DFT results

compound  space group  system  functional  remark  ΔE_f [eV]
TiVN2  P4/mmm, No. 123  neutral N vacancy (Vac_N), 1b position, fractional coordinates (0, 0, 0.5), nitrogen-rich conditions  r2SCAN  -  2.4
Sr-åkermanite (Sr2MgSi2O7)  -  neutral Mg vacancy (V_Mg), Mg-rich conditions  r2SCAN  -  10.3
Ag2CrGaF8  Cmmm, No. 65  neutral F vacancy (V_F) (next to 1 Cr), 24-atom simulation cell, with respect to the elemental phases  r²SCAN+rVV10  -  4.7
TaNbMo2S8  Pmm2, No. 25  neutral Mo vacancy (V_Mo) (site 1 of 2), 24-atom simulation cell, with respect to the elemental phases  LDA  doubtful: it includes the strain energy of another functional's geometry  6.7